First-principles data

Calculations on CrMnB8 (C2/m) with MACE-MPA-0 (machine-learned potential) yield a cell volume V (20 atoms) of 148.8 Å³. Calculations on Ca6SO2F6 (P-31m) with SevenNet-l3i5+D3(BJ) (machine-learned potential) yield a unit cell volume (Z = 1) of 220.8 Å³. Calculations on TiWN (P3m1) with LDA yield a cell volume of 35.22 Å³ and a number of atoms in the cell of 3. Calculations on InBS3 (R-3c) with r²SCAN+rVV10 yield a unit cell volume (hexagonal axes) of 583.8 Å³ and a number of atoms in the cell of 30. With HISS, we obtain for LiC2O2 (C2/m) a cell volume V of 221.3 Å³ and a number of formula units Z of 4. Calculations on Li6ZrSn (Amm2) with PET-OMat-S (machine-learned potential) yield a volume of the conventional unit cell of 311.0 Å³ and a number of atoms in the cell of 16. Calculations on Na3LiTh2S6 (C2/m) with HSE06 yield a cell volume of 571.0 Å³, a number of formula units Z of 2 and a volume per atom of 23.79 Å³. With rVV10, we obtain for Pt4SeS5Te2 (P1) a unit cell volume of 253.6 Å³, a number of formula units Z of 1 and a volume per atom of 21.13 Å³. With r²SCAN+D3(BJ), we obtain for C8H8Br4 (P2_1/c) a unit cell volume (Z = 2) of 525.1 Å³. With rVV10, we obtain for MgGeS2 (P63mc) a unit cell volume (8 atoms) of 187.5 Å³. With rSCAN, we obtain for Ga2AlN3 (I-4m2) a cell volume (Z = 2) of 135.1 Å³. Calculations on La2AlInO6 (R-3) with r2SCAN yield a unit cell volume (hexagonal axes, 30 atoms) of 373.5 Å³. Calculations on La2Rh3ZnP4 (P-4m2) with r2SCAN yield a volume of the unit cell (Z = 1) of 172.6 Å³. With r²SCAN+rVV10, we obtain for MgSn2(BO3)2(CO3)2 (R-3) a conventional cell volume (hexagonal axes) of 584.8 Å³ and a number of formula units Z of 3. Calculations on Ba2AlO3Cl (P4/nmm) with MACE-MPA-0 (machine-learned potential) yield a volume of the conventional unit cell of 250.4 Å³ and a number of atoms in the cell of 14. With PBEsol, we obtain for LiTlGeF6 (F-43m) a cell volume V (36 atoms) of 511.2 Å³. With r2SCAN, we obtain for CoRhIr2 (C2/m) a cell volume of 107.4 Å³ and a number of formula units Z of 2. Calculations on CdIn2SnO6 (R-3) with TM yield a unit cell volume (hexagonal axes, Z = 3) of 406.8 Å³. Calculations on YPt2Al (P6_3/mmc) with BLYP yield a unit cell volume of 159.1 Å³ and a number of atoms in the cell of 8. Calculations on Heusler Ni2VSn (Fm-3m) with PET-OMATPES (a learned potential that was trained on r²SCAN), at its own relaxed structure and not DFT's yield a unit cell volume of 218.4 Å³ and a number of formula units Z of 4. With r2SCAN, we obtain for Pr2Co2I (P63/mmc) a cell volume V (10 atoms) of 256.7 Å³ and a volume per atom of 25.67 Å³. With r²SCAN+rVV10, we obtain for TlEr3Te2 (C2/m) a cell volume (24 atoms) of 681.6 Å³ and a volume per atom of 28.40 Å³. With MACE-MPA-0 (machine-learned potential), we obtain for Ba2YCu3O8 (P4/mmm) a volume of the unit cell (14 atoms) of 180.5 Å³. Calculations on Eu3Bi2S6 (C2/m) with r²SCAN+rVV10 yield a unit cell volume (Z = 2) of 600.6 Å³.